DFT results

| Formula | Symmetry | Case | Functional | Result |
|---|---|---|---|---|
| ZrPdIn | P6_3/mmc | - | r2SCAN meta-GGA | average Zr Bader charge 1.23 e; average Pd Bader charge -1.13 e; average In Bader charge -0.09 e |
| Hf3IrCu2Al3 | P-62m | - | r2SCAN meta-GGA | V_zz at the Hf nucleus -12.7 ×10²¹ V/m²; size of the Hf NMR quadrupolar coupling C_Q 1037 MHz; max. NQR freq. (Hf) 222 MHz; V_zz at the Cu nucleus -3.15 ×10²¹ V/m²; Cu quadrupolar asymmetry parameter η_Q 0.00 |
| Fe4Ni7Cu | P-1 | - | r2SCAN meta-GGA | formation enthalpy -0.03 eV/atom |
| CoNi2Zn4 | I4/mmm | - | r2SCAN meta-GGA | V_zz at the Co nucleus -2.14 ×10²¹ V/m²; Co quadrupolar asymmetry parameter η_Q 0.11; size of the Co NMR quadrupolar coupling C_Q 21.7 MHz; max. NQR freq. (Co) 4.65 MHz; V_zz at the Ni nucleus -0.75 ×10²¹ V/m²; Ni quadrupolar asymmetry parameter η_Q 0.41 |
| Y3U2Ru4 | C2/m | - | time-dependent r2SCAN | main EELS peak energy (TDDFT) 16.1 eV |
| La2RhP | Amm2 | - | r2SCAN meta-GGA | nearest-neighbour bond length d(Rh–P) 2.87 Å; nearest-neighbour bond length d(La–Rh) 3.02 Å |
| Sc10C3Sb4 | I4/mmm | - | r2SCAN meta-GGA | Fermi-level density of states g(E_F) in the presence of SOC 0.71 per eV per atom |
| RuSbP | Pmn2_1 | - | r2SCAN meta-GGA | 44 component of the elastic stiffness tensor in Voigt notation 140 GPa; 55 component of the elastic stiffness tensor in Voigt notation 73.6 GPa; 66 component of the elastic stiffness tensor in Voigt notation 127 GPa |
| La7Pt5 | C2/m | - | r2SCAN meta-GGA | interband contribution to ε_2 at 3 eV 5.4; interband contribution to ε_2 at 5 eV 7.6 |
| Rb3Tl2I5 | C2/m | lead-for-thallium substitution | r2SCAN+rVV10 with HSE06 band edges | spectral width of the emission at room temperature (h⁺ capture, initial q = 0) 0.52 eV |
| Y3Mn2Sn7 | Cmmm | - | r2SCAN meta-GGA | Fermi-level density of states g(E_F) in the presence of SOC 0.55 per eV per atom |
| ZrCrCo4 | F-43m | - | r2SCAN meta-GGA | 4d-projected local density of states at the Fermi level per eV per zirconium atom 0.70; 3d-projected local density of states at the Fermi level per eV per chromium atom 0.55; 3d-projected local density of states at the Fermi level per eV per cobalt atom 1.35 |